Compound  Symmetry  Theory  Mean interband ε2 from 800 to 2500 nm
LaIr3 intermetallic  R-3m, no. 166  r2SCAN  55
Ni6RhPd intermetallic  P4/mmm, no. 123  r2SCAN  42
TiTa2P  Cmcm  r2SCAN  35
LaNiPdGa intermetallic  P-6m2, no. 187  r2SCAN  26
TlMn3S6 (thallium manganese sulfide)  P-3m1, no. 164  r²SCAN+rVV10  15
Ba2PdZn3Sn4 intermetallic  P-4m2, no. 115  r2SCAN  31
Ba4IrAg2 intermetallic  C2/m, no. 12  r2SCAN  21
MgTi2In3 intermetallic  P4/mmm, no. 123  r2SCAN  39
cobalt digermanide (CoGe2)  C2/m, no. 12  r2SCAN  23
CaAu4Cd2 intermetallic  I4/mmm, no. 139  r2SCAN  32
ScRuSn intermetallic  P4/nmm, no. 129  r2SCAN  16
Pt3Cu2  P-3m1  r2SCAN  45
MoPd4Pt3 intermetallic  Pmmn, no. 59  r2SCAN  87
La2NiTe (lanthanum nickel telluride)  R-3m, no. 166  r²SCAN+rVV10  19
NdPdGe2  Cmcm  r2SCAN  32
Y2H2S  P-3m1, no. 164  r2SCAN  12